Calculated properties

compound; symmetry; case; theory; remark; result; measured
Na2TlRhCl6; R3, rhombohedral; -; r2SCAN+rVV10; -; "Vzz(Tl) 2.35 ×10²¹ V/m²; thallium electric field gradient (EFG) asymmetry parameter 0.00; Vzz(Rh) 0.144 ×10²¹ V/m²; rhodium electric field gradient (EFG) asymmetry parameter 0.00"; -
C-type Dy2O3; -; carbon substituting for oxygen; r2SCAN with HSE06 band edges; 4f levels left out; "(4+/3+) charge transition level above the VBM 2.38 eV; (4+/3+) charge transition level below the CBM 3.11 eV; (3+/2+) charge transition level above the VBM 2.41 eV; (3+/2+) charge transition level below the CBM 3.07 eV; (2+/+) charge transition level above the VBM 3.02 eV; (2+/+) charge transition level below the CBM 2.47 eV"; -
Ca2InGaF8; P2/m, monoclinic; -; r²SCAN; -; "formation energy relative to the convex hull 103 meV per atom; cohesive energy 4.67 eV/atom; mass density 3.74 g/cc"; -
Ba3InSe4Br; I4/mcm, tetragonal; bromine-site vacancy; HSE06; -; "(+/-) charge transition level above the VBM 2.05 eV; (+/-) charge transition level below the CBM 1.10 eV"; -
Ti2WCuAl8; Amm2, orthorhombic; mercury substituting for aluminum (next to 6 Al, 2 Cu, 2 Ti and 2 W), 1 in 24; LDA; doubtful: it includes the strain energy of another functional's geometry; ΔE_sub 0.12 eV; -
YMn2Ge2; I4/mmm, tetragonal; neutral yttrium self-interstitial, 25-atom cell; rSCAN; -; "electronic DOS in a window of about ±0.4 eV centered on the Fermi energy 0.522 states/eV per atom; spin polarization near the Fermi level -33.53 %; total spin magnetic moment of the cell 33.11 μB; maximum local spin moment 3.611 μB"; -
(100)-oriented MgIn2Ga2 surface; P4/mbm, tetragonal; 7.2 Å film; PBEsol; -; calculated VBM–CBM gap 0.00 eV; -
Ni2Se; Cmcm, orthorhombic; -; r2SCAN+rVV10; -; magnetic moment 0.00 μ_B/atom; -
body-centered cubic V; -; -; r²SCAN; -; "shear modulus G 29.3 GPa; elastic modulus 83.6 GPa; transverse contraction ratio 0.43; mass density 6.38 g/cc; bulk modulus under hydrostatic loading 194 GPa; universal anisotropy 2.6"; shear modulus = 46.7 GPa (A2), Young's modulus = 127 GPa, Poisson's ratio = 0.365 (bcc), density = 5.96 g/cm³ (cubic), bulk modulus = 162 GPa
cubic SrO(100) grown on zinc-blende AlSb(110); -; -; r2SCAN+rVV10 with HSE06 band edges; -; "valence-band offset (SrO minus AlSb) -2.94 eV; conduction-band offset (SrO minus AlSb) 0.28 eV"; -
Mo0.25W0.75S2 on PtSe2; -; -; HSE06 with r2SCAN's spin-orbit shift; -; "calculated band gap of PtSe2 1.74 eV; calculated band gap of Mo0.25W0.75S2 2.05 eV"; -
Ba2PdOsO6; C2/m; -; r²SCAN; -; density of states at the Fermi energy including spin-orbit interaction 0.06 per eV per atom; -